r²SCAN + SOC predicts that free holes in triclinic ZnIn₂Te₂S₂ (space group P1) has a Seebeck coefficient at 900 K and a carrier concentration of 1e+18 cm⁻³ of 639 uV/K, a Seebeck coefficient at 900 K and a carrier concentration of 1e+19 cm⁻³ of 442 uV/K, a Seebeck coefficient at 900 K and a carrier concentration of 1e+20 cm⁻³ of 253 uV/K and a Seebeck coefficient at 900 K and a carrier concentration of 1e+21 cm⁻³ of 107 uV/K.
r²SCAN + SOC predicts that electrons in Ba2TiO4 (space group I4/mmm) has a Seebeck coefficient at 900 K and a carrier concentration of 1e+18 cm⁻³ of -642 uV/K, a Seebeck coefficient at 900 K and a carrier concentration of 1e+19 cm⁻³ of -443 uV/K, a Seebeck coefficient at 900 K and a carrier concentration of 1e+20 cm⁻³ of -245 uV/K and a Seebeck coefficient at 900 K and a carrier concentration of 1e+21 cm⁻³ of -66 uV/K.
r²SCAN + SOC gives free holes in rhombohedral RbErO₂ (space group R3̄m) a Seebeck coefficient at 900 K and a carrier concentration of 1e+18 cm⁻³ of 888 uV/K, a Seebeck coefficient at 900 K and a carrier concentration of 1e+19 cm⁻³ of 690 uV/K, a Seebeck coefficient at 900 K and a carrier concentration of 1e+20 cm⁻³ of 492 uV/K and a Seebeck coefficient at 900 K and a carrier concentration of 1e+21 cm⁻³ of 296 uV/K.
r²SCAN + SOC gives CB electrons in rhombohedral ZnGaAsS (space group R3m) a Seebeck coefficient at 900 K and a carrier concentration of 1e+18 cm⁻³ of -404 uV/K, a Seebeck coefficient at 900 K and a carrier concentration of 1e+19 cm⁻³ of -222 uV/K and a Seebeck coefficient at 900 K and a carrier concentration of 1e+20 cm⁻³ of -131 uV/K.
HSE06 + SOC gives free holes in triclinic Y₃TaO₇ (space group P1̄) a Seebeck coefficient at 900 K and a carrier concentration of 1e+18 cm⁻³ of 824 uV/K, a Seebeck coefficient at 900 K and a carrier concentration of 1e+19 cm⁻³ of 626 uV/K, a Seebeck coefficient at 900 K and a carrier concentration of 1e+20 cm⁻³ of 428 uV/K and a Seebeck coefficient at 900 K and a carrier concentration of 1e+21 cm⁻³ of 232 uV/K.
HSE06 + SOC gives electrons in MoO3 (space group Cmcm) a Seebeck coefficient at 900 K and a carrier concentration of 1e+18 cm⁻³ of -565 uV/K, a Seebeck coefficient at 900 K and a carrier concentration of 1e+19 cm⁻³ of -390 uV/K, a Seebeck coefficient at 900 K and a carrier concentration of 1e+20 cm⁻³ of -200 uV/K and a Seebeck coefficient at 900 K and a carrier concentration of 1e+21 cm⁻³ of -54 uV/K.
r²SCAN + SOC predicts that CB electrons in monoclinic NaYO₂ (sodium yttrium oxide) (space group C2/c) has a Seebeck coefficient at 900 K and a carrier concentration of 1e+18 cm⁻³ of -728 uV/K, a Seebeck coefficient at 900 K and a carrier concentration of 1e+19 cm⁻³ of -529 uV/K, a Seebeck coefficient at 900 K and a carrier concentration of 1e+20 cm⁻³ of -333 uV/K and a Seebeck coefficient at 900 K and a carrier concentration of 1e+21 cm⁻³ of -150 uV/K.
HSE06 predicts that CB electrons in trigonal ErH₃ (erbium trihydride) (space group P3̄c1) has a Seebeck coefficient at 900 K and a carrier concentration of 1e+18 cm⁻³ of 8 uV/K, a Seebeck coefficient at 900 K and a carrier concentration of 1e+19 cm⁻³ of -83 uV/K and a Seebeck coefficient at 900 K and a carrier concentration of 1e+20 cm⁻³ of -138 uV/K.
HSE06 + SOC gives electrons in HfAuGa (space group P-6m2) a Seebeck coefficient at 900 K and a carrier concentration of 1e+18 cm⁻³ of -14 uV/K, a Seebeck coefficient at 900 K and a carrier concentration of 1e+19 cm⁻³ of -14 uV/K, a Seebeck coefficient at 900 K and a carrier concentration of 1e+20 cm⁻³ of -15 uV/K and a Seebeck coefficient at 900 K and a carrier concentration of 1e+21 cm⁻³ of -21 uV/K.
HSE06 + SOC gives electrons in Pb3O4 (space group P42/mbc) a Seebeck coefficient at 900 K and a carrier concentration of 1e+18 cm⁻³ of -513 uV/K, a Seebeck coefficient at 900 K and a carrier concentration of 1e+19 cm⁻³ of -317 uV/K and a Seebeck coefficient at 900 K and a carrier concentration of 1e+20 cm⁻³ of -142 uV/K.
HSE06 + SOC gives free holes in tetragonal In₂GeTe (space group I4̄2d) a Seebeck coefficient at 900 K and a carrier concentration of 1e+18 cm⁻³ of -56 uV/K, a Seebeck coefficient at 900 K and a carrier concentration of 1e+19 cm⁻³ of 366 uV/K, a Seebeck coefficient at 900 K and a carrier concentration of 1e+20 cm⁻³ of 228 uV/K and a Seebeck coefficient at 900 K and a carrier concentration of 1e+21 cm⁻³ of 95 uV/K.
HSE06 + SOC predicts that holes in CaP2 (space group P21/c) has a Seebeck coefficient at 900 K and a carrier concentration of 1e+18 cm⁻³ of 625 uV/K, a Seebeck coefficient at 900 K and a carrier concentration of 1e+19 cm⁻³ of 428 uV/K, a Seebeck coefficient at 900 K and a carrier concentration of 1e+20 cm⁻³ of 239 uV/K and a Seebeck coefficient at 900 K and a carrier concentration of 1e+21 cm⁻³ of 99 uV/K.
HSE06 predicts that free holes in β-thulium disilicate has a Seebeck coefficient at 900 K and a carrier concentration of 1e+18 cm⁻³ of 844 uV/K, a Seebeck coefficient at 900 K and a carrier concentration of 1e+19 cm⁻³ of 646 uV/K, a Seebeck coefficient at 900 K and a carrier concentration of 1e+20 cm⁻³ of 448 uV/K and a Seebeck coefficient at 900 K and a carrier concentration of 1e+21 cm⁻³ of 253 uV/K.
HSE06 predicts that free holes in rock-salt erbium antimonide (space group Fm3̄m) has a Seebeck coefficient at 900 K and a carrier concentration of 1e+18 cm⁻³ of -13 uV/K, a Seebeck coefficient at 900 K and a carrier concentration of 1e+19 cm⁻³ of -13 uV/K, a Seebeck coefficient at 900 K and a carrier concentration of 1e+20 cm⁻³ of -11 uV/K and a Seebeck coefficient at 900 K and a carrier concentration of 1e+21 cm⁻³ of 12 uV/K.
HSE06 + SOC gives electrons in TaNb3V4O20 (space group Pm) a Seebeck coefficient at 900 K and a carrier concentration of 1e+18 cm⁻³ of -666 uV/K, a Seebeck coefficient at 900 K and a carrier concentration of 1e+19 cm⁻³ of -468 uV/K, a Seebeck coefficient at 900 K and a carrier concentration of 1e+20 cm⁻³ of -275 uV/K and a Seebeck coefficient at 900 K and a carrier concentration of 1e+21 cm⁻³ of -109 uV/K.
HSE06 + SOC gives CB electrons in orthorhombic Cs₂Zn₃S₄ (space group Ibam) a Seebeck coefficient at 900 K and a carrier concentration of 1e+18 cm⁻³ of -555 uV/K, a Seebeck coefficient at 900 K and a carrier concentration of 1e+19 cm⁻³ of -360 uV/K and a Seebeck coefficient at 900 K and a carrier concentration of 1e+20 cm⁻³ of -188 uV/K.
HSE06 + SOC predicts that CB electrons in monoclinic AgInO(SeO₄) (space group C2/c) has a Seebeck coefficient at 900 K and a carrier concentration of 1e+18 cm⁻³ of -501 uV/K, a Seebeck coefficient at 900 K and a carrier concentration of 1e+19 cm⁻³ of -306 uV/K and a Seebeck coefficient at 900 K and a carrier concentration of 1e+20 cm⁻³ of -130 uV/K.
r²SCAN + SOC predicts that electrons in BaTiSi3O9 (space group P-6c2) (remark: The electrons are so heavy that they may hop rather than move in bands, which the calculation assumes) has a Seebeck coefficient at 900 K and a carrier concentration of 1e+18 cm⁻³ of -871 uV/K, a Seebeck coefficient at 900 K and a carrier concentration of 1e+19 cm⁻³ of -672 uV/K, a Seebeck coefficient at 900 K and a carrier concentration of 1e+20 cm⁻³ of -474 uV/K and a Seebeck coefficient at 900 K and a carrier concentration of 1e+21 cm⁻³ of -273 uV/K.
HSE06 + SOC predicts that CB electrons in rhombohedral MgHgSe₂ (space group R3m) has a Seebeck coefficient at 900 K and a carrier concentration of 1e+18 cm⁻³ of -353 uV/K and a Seebeck coefficient at 900 K and a carrier concentration of 1e+19 cm⁻³ of -173 uV/K.
HSE06 + SOC predicts that CB electrons in monoclinic SnC₂O₄ (tin(II) oxalate) (space group C2/c) has a Seebeck coefficient at 900 K and a carrier concentration of 1e+18 cm⁻³ of -820 uV/K, a Seebeck coefficient at 900 K and a carrier concentration of 1e+19 cm⁻³ of -621 uV/K, a Seebeck coefficient at 900 K and a carrier concentration of 1e+20 cm⁻³ of -423 uV/K and a Seebeck coefficient at 900 K and a carrier concentration of 1e+21 cm⁻³ of -224 uV/K.
HSE06 + SOC predicts that holes in Cu2HgO4 (space group I41/a) has a Seebeck coefficient at 900 K and a carrier concentration of 1e+18 cm⁻³ of 829 uV/K, a Seebeck coefficient at 900 K and a carrier concentration of 1e+19 cm⁻³ of 644 uV/K, a Seebeck coefficient at 900 K and a carrier concentration of 1e+20 cm⁻³ of 446 uV/K and a Seebeck coefficient at 900 K and a carrier concentration of 1e+21 cm⁻³ of 250 uV/K.
r²SCAN + SOC predicts that holes in RbLaF4 (space group Pnma) (remark: The holes are so heavy that they may hop rather than move in bands, which the calculation assumes) has a Seebeck coefficient at 900 K and a carrier concentration of 1e+18 cm⁻³ of 898 uV/K, a Seebeck coefficient at 900 K and a carrier concentration of 1e+19 cm⁻³ of 700 uV/K, a Seebeck coefficient at 900 K and a carrier concentration of 1e+20 cm⁻³ of 501 uV/K and a Seebeck coefficient at 900 K and a carrier concentration of 1e+21 cm⁻³ of 302 uV/K.
r²SCAN + SOC predicts that CB electrons in monoclinic SnH₅C₂PO₃ (space group Cc) has a Seebeck coefficient at 900 K and a carrier concentration of 1e+18 cm⁻³ of -666 uV/K, a Seebeck coefficient at 900 K and a carrier concentration of 1e+19 cm⁻³ of -468 uV/K, a Seebeck coefficient at 900 K and a carrier concentration of 1e+20 cm⁻³ of -270 uV/K and a Seebeck coefficient at 900 K and a carrier concentration of 1e+21 cm⁻³ of -81 uV/K.
r²SCAN + SOC gives free holes in monoclinic PtGeSe₃ (space group C2/m) (remark: The undoped crystal's own electrons and holes change the coefficient by 10 μV/K or more up to 10¹⁸ per cm³ at 900 K, and the second set's often at heavier doping and lower temperature too. Those values hang on the gap, and on giving electrons and holes the same relaxation time. r2SCAN usually makes a gap too narrow. HSE06 gives these bands a gap of 1.34 eV) a Seebeck coefficient at 900 K and a carrier concentration of 1e+18 cm⁻³ of 287 uV/K, a Seebeck coefficient at 900 K and a carrier concentration of 1e+19 cm⁻³ of 423 uV/K, a Seebeck coefficient at 900 K and a carrier concentration of 1e+20 cm⁻³ of 236 uV/K and a Seebeck coefficient at 900 K and a carrier concentration of 1e+21 cm⁻³ of 78 uV/K.